Simulation summary

Crystal, Space group, Case, Functional, Remark, Result, experimental value
intermetallic Y₂CuAuAl₆, P4mm, -, DFT (r2SCAN), -, electron phonon coupling lambda 0.25; three lowest branches share of lambda 24 %; superconducting temperature 0.00 K; superconducting temperature anisotropic 0.00 K; Sommerfeld coefficient with phonon enhancement 7.1 mJ/(K² mol of formula units); states of both spins at Fermi level 0.24 per eV per atom, -
rhombohedral Bi2Se3, R-3m, -, MS2, -, lattice constant a 4.128 Å; lattice constant c 30.087 Å, "a = 4.14, c = 28.7 Å (tetradymite, 298 K)"
vanadium manganese cobalt germanide (VMnCoGe), F4̄3m, -, r2SCAN + SOC, -, "orbital moments (spins along c, Co) 0.047 μB; orbital moments (spins along a, Co) 0.043 μB", -
yttrium sulfide (Y₂S₃), C2/c, -, r2SCAN+rVV10 shifted to the HSE06 gap, -, calculated onset above band gap 0.28 eV; onset of direct absorption at 10 per μm 3.52 eV; direct absorption at 589 nm 0.00 per μm; efficiency of an ideal solar cell 0.5 μm thick by direct absorption 4.8 %, -
LiYMg₂Cd₄Te₈, P3̄m1, -, HSEsol, -, volume 32.4 Å³/atom, -
PdSnSe2, R-3m, -, WC, without LO-TO splitting, top optical phonon 151 cm-1, -
gold indium germanide (Au₃InGe), P2₁/m, -, DFT (r2SCAN), -, permittivity at 633 nm (ε1) -17; permittivity at 633 nm (ε2) 22, -
a-Al₀.₅₄Y₀.₄₆O₁.₂₄₅N₀.₁₇, -, -, r2SCAN+rVV10, a learned potential made the glass, electronic dielectric constant 3.55; static dielectric constant 14.0, -
Hf₃Pt₂SSe₉, P3m1, on the lattice of Hf3Zr2SSe9, rVV10, without LO-TO splitting, top optical phonon 282 cm-1, -
zinc-blende GaP, F-43m, -, DD-PBE0, -, calculated widest gap near the Fermi level 2.148 eV; calculated gap between filled and empty levels 2.148 eV, "band gap 2.25 eV (zincblende, indirect)"
MnPtS4, C2/m, -, r2SCAN+rVV10, -, rms displacement along one axis at 0 K (Mn) 0.043 Å; rms displacement along one axis at 0 K (Pt) 0.029 Å; rms displacement along one axis at 0 K (S) 0.048 Å, -
barium zinc copper oxide (Ba₄ZnCuO₆), C2/m, -, r2SCAN+rVV10, -, largest spin moment on one atom 0.565 μB, -
Nb₀.₀₄₈Sn₀.₉₅₂Se₂, P3̄m1, chemically disordered alloy, r2SCAN+rVV10, -, mean nearest neighbour distances (Sn–Se) 2.72 Å; mean nearest neighbour distances (Nb–Se) 2.64 Å, -
Mn3HgTe4, Pm, -, SevenNet-l3i5 (machine-learned potential), not the ground state, energy of formation -0.13 eV/atom, -
ordered Cs₀.₂₅Rb₀.₇₅AuO, Imm2, -, DFT (r2SCAN), -, energy of formation -0.94 eV/atom, -
intermetallic Ta₃WMo₄, P4/mmm, -, DFT (r2SCAN), -, field gradient Vzz (W) -4.47 ×10²¹ V/m²; field gradient's asymmetry (W) 0.00, -
barium niobium oxide (Ba₆Nb₂O₁₁), P1, -, DFT (r2SCAN), -, bulk over shear modulus 2.33; longitudinal sound speed 4.83 km/s; transverse sound speed 2.52 km/s; mean sound speed 2.82 km/s; Debye temperature 322 K; minimum lattice thermal conductivity 0.81 W/(m K), -
intermetallic Ta₂W₇, P3̄m1, -, MACE-MPA-0 (machine-learned potential), -, lowest optical phonon at the zone centre (negative if imaginary) 109.2 cm⁻¹, -
barium copper scandium telluride (BaCuScTe₃), P2₁/m, -, r2SCAN+rVV10, -, distance to the next valence band 0.17 eV, -
nickel oxide (NiO), Fm3̄m, -, DFT (PBE), in its own antiferromagnetic order, net moment 0.00 μB/atom, -
orthorhombic CuGeO₃, Pmma, +1% biaxial strain in the (001) plane, r2SCAN+D3(BJ), not the ground state; doubtful, lowest optical phonon at the zone centre (negative if imaginary) 51.50 cm⁻¹, -
nickel niobium oxide (NiNb₂O₆), C2/m, -, r2SCAN+U, -, bulk over shear modulus 2.08; longitudinal sound speed 7.41 km/s; transverse sound speed 4.01 km/s; mean sound speed 4.47 km/s; Debye temperature 593 K; minimum lattice thermal conductivity 1.7 W/(m K), -
C₁₀H₂₆O₆P₂Sn, P1̄, -, r2SCAN and r2SCAN+rVV10, -, highest polar longitudinal frequency 3129 cm-1, -
Ta₂AlC(0001) on Ga(111), -, -, r2SCAN+rVV10, -, work of separation 3.61 J/m²; shortest distance across 2.64 Å; contact potential 0.693 eV, -